Calculated properties

MnPt5As [P4/mmm, no. 123]; DFT (r2SCAN); energy of formation: -0.43 eV per atom
ABW-type RbAlSiO4; r2SCAN + SOC; r2SCAN gap with the coupling: 5.19 eV
HfIrPdGa [I-4m2, no. 119], 193Ir Mössbauer parameters; DFT (r2SCAN); isomer shift against Ir metal (Ir): 0.10 mm/s
ZnSe/ZnS0.125Se0.8125Te0.0625 on ZnSe(001); HSE06 + SOC; electron barrier from the first layer into the second: -0.001 eV; hole barrier from the first layer into the second: -0.114 eV; computed first layer's gap: 2.323 eV; computed second layer's gap: 2.209 eV
Ti6NbZn5(021) slab [Cmmm, no. 65], outermost layer Zn, subsurface Ti and Zn and, on the other side, outermost layer Ti, subsurface Zn, Ti and Zn; DFT (r2SCAN); mean surface energy: 1.97 J/m²; mean tensile surface stress averaged over directions: 0.4 N/m
Y3LuO6 [P3m1, no. 156]; vdW-DF2 (remark: doubtful: it includes the strain energy of another functional's geometry); energy of formation: -3.88 eV per atom
MgZnIn2 [R3m, no. 160]; DFT (r2SCAN); volume: 22.1 Å³ per atom
Si4BC4P [R3m, no. 160], temperature: 300; DFT (r2SCAN); lattice thermal conductivity in its best direction at 300 K by the Boltzmann equation in r2SCAN: 390.46 W/(m K); mean lattice thermal conductivity with one isotope of each element at 300 K by the Boltzmann equation in r2SCAN: 404.83 W/(m K); share of the heat-carrying phonons' scattering that is by four-phonon collisions at 300 K by the Boltzmann equation in r2SCAN: 1.3 %; free path beyond which half of the heat is carried at 300 K by the Boltzmann equation in r2SCAN: 472.6 nm; lattice thermal conductivity along a at 300 K by the Boltzmann equation in r2SCAN: 390.46 W/(m K); lattice thermal conductivity along b at 300 K by the Boltzmann equation in r2SCAN: 390.46 W/(m K)
NdPdZn [P-62m, no. 189]; DFT (r2SCAN) (remark: metallic, and in good metals electrons carry most of the heat); bulk over shear modulus: 3.13; longitudinal sound speed: 3.85 km/s; transverse sound speed: 1.82 km/s; mean sound speed: 2.05 km/s; Debye temperature: 222 K; minimum lattice thermal conductivity: 0.55 W/(m K)
Tl2B2Se7 [C2/c], at 300 K; r2SCAN+rVV10; frequency below which heat is carried in 100 nm grains (50%): 22 cm-1; frequency below which heat is carried in 100 nm grains (90%): 115 cm-1
GaAlSe2 [P-6m2]; r2SCAN+D3(BJ); hole mass (harmonic mean over directions): 0.406 m_e
LiCa2RuO6 [P21/c, no. 14], neutral ruthenium on the lithium site (RuLi), 40-atom cell, from the pure elements; DFT (PBEsol) (remark: doubtful); defect formation energy: -0.33 eV